{"formula": "CuReO4", "sg": "P3121", "xc": "r²SCAN", "cell volume V [Å³]": 301.3, "number of formula units Z": 3}
{"formula": "CoCu3", "sg": "Cmme", "xc": "PBEsol", "cell volume V [Å³]": 178.8, "number of atoms in the cell": 16}
{"formula": "SnH3Br", "sg": "Cmc21, No. 36", "xc": "rVV10", "cell volume V [Å³]": 377.0, "number of atoms in the cell": 20, "volume per atom [Å³]": 18.85}
{"formula": "LaSiO", "sg": "R-3m, No. 166", "xc": "MACE-MPA-0 (machine-learned potential)", "cell volume V (hexagonal axes) [Å³]": 358.4, "number of formula units Z": 6}
{"formula": "Ga2Se5", "sg": "C2/m, No. 12", "xc": "LDA", "cell volume V (14 atoms) [Å³]": 324.2}
{"formula": "rock-salt PbTe", "xc": "PBE", "cell volume V (Z = 4) [Å³]": 283.4}
{"formula": "CuIrGa2", "sg": "Fm-3m, No. 225", "xc": "PBEsol", "cell volume V [Å³]": 217.8, "number of atoms in the cell": 16, "volume per atom [Å³]": 13.61}
{"formula": "Ti4BN2", "sg": "Cmcm, No. 63", "xc": "r2SCAN+rVV10", "cell volume V [Å³]": 305.8, "number of formula units Z": 4}
{"formula": "Ra2ZnWO6", "sg": "R-3m", "xc": "r²SCAN", "cell volume V (hexagonal axes) [Å³]": 871.8, "number of formula units Z": 6}
{"formula": "Rb2CdNpO6", "sg": "Fm-3m, No. 225", "xc": "r²SCAN", "cell volume V [Å³]": 625.2, "number of atoms in the cell": 40}
{"formula": "Cr2ZrO8", "sg": "P-3m1, No. 164", "xc": "r2SCAN+rVV10", "cell volume V (11 atoms) [Å³]": 150.5}
{"formula": "PdCo6", "sg": "C2/m, No. 12", "xc": "r²SCAN", "cell volume V (Z = 2) [Å³]": 160.8}
{"formula": "BaCaTiSe4", "sg": "P4/nbm, No. 125", "xc": "r²SCAN", "cell volume V [Å³]": 490.8, "number of formula units Z": 2}
{"formula": "CaFe2O4-type BaGd2O4", "xc": "PBE+U", "cell volume V (28 atoms) [Å³]": 462.3}
{"formula": "L21 YAu2In", "xc": "r²SCAN", "cell volume V [Å³]": 336.2, "number of formula units Z": 4, "volume per atom [Å³]": 21.02}
{"formula": "Na3TaSe3Te", "sg": "Cmc21, No. 36", "xc": "HSE06", "cell volume V (Z = 4) [Å³]": 896.7, "volume per atom [Å³]": 28.02}
{"formula": "BaSrAlNbO6", "sg": "F-43m, No. 216", "xc": "PET-OMat-S (machine-learned potential)", "cell volume V [Å³]": 508.5, "number of atoms in the cell": 40}
{"formula": "FePt2Zn", "sg": "P4/mmm, No. 123", "xc": "PBEsol", "cell volume V (Z = 1) [Å³]": 54.81, "volume per atom [Å³]": 13.70}
{"formula": "MoBeB", "sg": "P63/mmc, No. 194", "xc": "r²SCAN", "cell volume V [Å³]": 55.62, "number of atoms in the cell": 6}
{"formula": "Zn3Al", "sg": "I4/mmm, No. 139", "xc": "PET-OMat-S (machine-learned potential)", "cell volume V [Å³]": 123.7, "number of formula units Z": 2}
{"formula": "LuScH4F2", "sg": "I4/mmm, No. 139", "xc": "HSE06", "cell volume V [Å³]": 267.4, "number of atoms in the cell": 16, "volume per atom [Å³]": 16.71}
{"formula": "CoCuSn8", "sg": "C222, No. 21", "xc": "HISS", "cell volume V [Å³]": 448.6, "number of atoms in the cell": 20, "volume per atom [Å³]": 22.43}
{"formula": "Na2TiWN4", "sg": "I-4, No. 82", "xc": "WC", "cell volume V [Å³]": 237.5, "number of atoms in the cell": 16, "volume per atom [Å³]": 14.84}
{"formula": "MgTe2", "sg": "Pnnm", "xc": "HSEsol", "cell volume V [Å³]": 176.6, "number of formula units Z": 2}
{"formula": "Ba3Al2Si3", "sg": "Cmcm, No. 63", "xc": "vdW-DF3-opt2", "cell volume V [Å³]": 899.8, "number of formula units Z": 4}
{"formula": "GaAl2B2As5", "sg": "R3m, No. 160", "xc": "HSE06", "cell volume V (hexagonal axes, 30 atoms) [Å³]": 574.2}
{"formula": "InGa3Al2Sb6", "sg": "C222, No. 21", "xc": "PBEsol", "cell volume V (24 atoms) [Å³]": 712.4, "volume per atom [Å³]": 29.68}
{"formula": "YNiCu", "sg": "Pmma, No. 51", "xc": "PBEsol", "cell volume V (Z = 2) [Å³]": 103.3}
{"formula": "Ta2NbAl3B12", "sg": "P6/mmm, No. 191", "xc": "r²SCAN", "cell volume V (Z = 1) [Å³]": 159.3}
{"formula": "Hg7Cd8OsTe8S8", "sg": "P1, No. 1", "xc": "r2SCAN+rVV10", "cell volume V [Å³]": 929.3, "number of atoms in the cell": 32}
{"formula": "SrCdAg5", "sg": "I-4m2, No. 119", "xc": "LDA", "cell volume V (14 atoms) [Å³]": 273.1, "volume per atom [Å³]": 19.51}
{"formula": "Ta2Ir2InSb", "sg": "I-42d, No. 122", "xc": "r²SCAN", "cell volume V (24 atoms) [Å³]": 475.0, "volume per atom [Å³]": 19.79}